Compound & Space group & Functional & Result \\
\hline
TlCoSbCl$_{6}$ & P312, no. 149 & r²SCAN+U+rVV10 & Cl quadrupolar coupling constant C$_{Q}$ (absolute value) 19.1 MHz; highest NQR transition frequency for Cl 10.1 MHz \\
beta-BaZn2As2 & I4/mmm & HSE06 with spin–orbit coupling & intrinsic S at T = 300 K (DOS scattering model) -24 μV/K; intrinsic S at T = 600 K (DOS scattering model) -87 μV/K; intrinsic S at T = 900 K (DOS scattering model) -109 μV/K \\